First-principles data

With r²SCAN with HSE06 band edges, we obtain for the LaPt5/Ge(001) metal-semiconductor junction (remark: this method failed its lab check) a Schottky barrier to the conduction band of 0.65 eV and a Schottky barrier to the valence band of 0.00 eV.
Calculations on TiN(001) contact to Si(001) with indium substituted for silicon at the interface (areal density 1.35 × 10¹⁴ cm⁻²) with DFT-r2SCAN (remark: an idealized interface; this method failed its lab check) yield an electron Schottky barrier height of 0.64 eV and a ΦBp of 0.14 eV.
With r²SCAN+rVV10 with HSE06 band edges, we obtain for monolayer InSe in contact with Au(100) (remark: this method failed a lab check: a barrier's change between two contacts, against spectra) a Schottky barrier to the conduction band of 0.398 eV and a Schottky barrier to the valence band of 2.014 eV.
Calculations on MgB2(0001) (P6/mmm) on top of TiO2(112) (I41/amd) with r²SCAN+rVV10 with HSE06 band edges (remark: this method failed a lab check: a barrier's change between two metals on one substrate) yield a Schottky barrier to the conduction band of 0.220 eV and a Schottky barrier to the valence band of 3.37 eV.
Calculations on the TiB2/SiGe(110) metal-semiconductor junction with r²SCAN with HSE06 band edges (remark: this method failed its lab check) yield a Schottky barrier to the conduction band of 0.68 eV and a Schottky barrier to the valence band of 0.36 eV.
Calculations on LaSe(100) (Fm-3m) on top of MgWO4(010) (P2/c) with r²SCAN+rVV10 with HSE06 band edges (remark: this method failed a lab check: a barrier's change between two metals on one substrate) yield a Schottky barrier to the conduction band of 0.403 eV and a Schottky barrier to the valence band of 4.41 eV.
With r²SCAN with HSE06 band edges, we obtain for the Zr2Cu/GaSb(001) metal-semiconductor junction (remark: this method failed its lab check) a Schottky barrier to the conduction band of 0.31 eV and a Schottky barrier to the valence band of 0.23 eV.
With DFT-HSE06, we obtain for interfacial selenium impurity on germanium lattice sites, NiGe(010) on Ge(001) (areal density 1.55 × 10¹⁴ cm⁻²) (remark: an idealized interface; the same calculation in r2SCAN failed its lab check) an electron Schottky barrier height of 0.62 eV and a ΦBp of 0.13 eV.
With r²SCAN with HSE06 band edges, we obtain for the TaIr/InAlP2(001) metal-semiconductor junction (remark: this method failed its lab check) a Schottky barrier to the conduction band of 0.99 eV and a Schottky barrier to the valence band of 1.24 eV.
With r²SCAN+rVV10 with HSE06 band edges, we obtain for P63/mmc Re(0001) on P63/mmc BaNiO3(10-10) (remark: this method failed a lab check: a barrier's change between two metals on one substrate) a Schottky barrier to the conduction band of 0.56 eV and a Schottky barrier to the valence band of 2.64 eV.
With r²SCAN+rVV10 with HSE06 band edges, we obtain for HgIn(10-14) (R-3m) on top of SiC2N4(111) (Pn-3m) (remark: this method failed a lab check: a barrier's change between two metals on one substrate) a Schottky barrier to the conduction band of 2.88 eV and a Schottky barrier to the valence band of 2.68 eV.
Calculations on the PdSi/Si(001) metal-semiconductor junction with r²SCAN with HSE06 band edges (remark: this method failed its lab check) yield a Schottky barrier to the conduction band of 0.62 eV and a Schottky barrier to the valence band of 0.49 eV.
With r²SCAN+rVV10 with HSE06 band edges, we obtain for NbRh3(111) (Pm-3m) on top of MgF2(101) (P42/mnm) (remark: this method failed a lab check: a barrier's change between two metals on one substrate) a Schottky barrier to the conduction band of 3.51 eV and a Schottky barrier to the valence band of 6.13 eV.
Calculations on the Ca/ZnSe(110) metal-semiconductor junction with r²SCAN with HSE06 band edges (remark: this method failed a lab check: a barrier's change between two contacts on one III–V crystal; this method failed a lab check: a barrier's change between two nitrides or other such compounds on Si or Ge) yield a Schottky barrier to the conduction band of 0.521 eV and a Schottky barrier to the valence band of 1.77 eV.
Calculations on Ir(001) on Si3N4(0001) (β-silicon nitride structure) with r²SCAN+rVV10 with HSE06 band edges yield a Schottky barrier to the conduction band of 4.23 eV.
With r²SCAN with HSE06 band edges, we obtain for the MoSi2/AlP(001) metal-semiconductor junction (remark: this method failed a lab check: a barrier's change between two contacts on one III–V crystal; this method failed a lab check: a barrier's change between two nitrides or other such compounds on Si or Ge) a Schottky barrier to the conduction band of 0.734 eV and a Schottky barrier to the valence band of 1.52 eV.
Calculations on Ag(100) (Fm-3m) on top of In2Si2O7(110) (C2/m) with r²SCAN+rVV10 with HSE06 band edges (remark: this method failed a lab check: a barrier's change between two metals on one substrate) yield a Schottky barrier to the conduction band of 1.09 eV and a Schottky barrier to the valence band of 3.69 eV.
With r²SCAN+rVV10 with HSE06 band edges, we obtain for Pm-3m TbMg(110) on F-43m CdSe(110) (remark: this method failed a lab check: a barrier's change between two metals on one substrate; 4f levels left out) a Schottky barrier to the conduction band of -0.361 eV and a Schottky barrier to the valence band of 1.75 eV.
Calculations on the Zr5Si3/Si(001) metal-semiconductor junction, with segregated Au with r²SCAN with HSE06 band edges (remark: this method failed its lab check) yield a Schottky barrier to the conduction band of 0.40 eV and a Schottky barrier to the valence band of 0.72 eV.
Calculations on the Yb/GaAs(001) metal-semiconductor junction with r²SCAN with HSE06 band edges (remark: this method failed a lab check: a barrier's change between two contacts on one III–V crystal; this method failed a lab check: a barrier's change between two nitrides or other such compounds on Si or Ge) yield a Schottky barrier to the conduction band of 0.04 eV and a Schottky barrier to the valence band of 1.18 eV. When Yb on GaAs is measured, the Schottky barrier for electrons is 0.67 eV (film, 1e+16 carriers per cm³, MOCVD-grown GaAs, metal deposited in UHV, I-V).
Calculations on the YSi/InAs(001) metal-semiconductor junction with r²SCAN with HSE06 band edges (remark: this method failed a lab check: a barrier's change between two contacts on one III–V crystal; this method failed a lab check: a barrier's change between two nitrides or other such compounds on Si or Ge) yield a Schottky barrier to the conduction band of -0.603 eV and a Schottky barrier to the valence band of 0.853 eV.
With r²SCAN with HSE06 band edges, we obtain for V3B2 on ZnO(10-10) (remark: this method failed its lab check) a Schottky barrier to the conduction band of -0.03 eV and a Schottky barrier to the valence band of 2.53 eV.
With r²SCAN+rVV10 with HSE06 band edges, we obtain for monolayer MoSSe (Se side down) in contact with Td-WTe2 (remark: this method failed a lab check: a barrier's change between two contacts, against spectra) a Schottky barrier to the conduction band of 0.884 eV and a Schottky barrier to the valence band of 1.064 eV.
With r²SCAN with HSE06 band edges, we obtain for the WRh3/ZnO(10-10) metal-semiconductor junction (remark: this method failed its lab check) a Schottky barrier to the conduction band of -0.09 eV and a Schottky barrier to the valence band of 2.59 eV.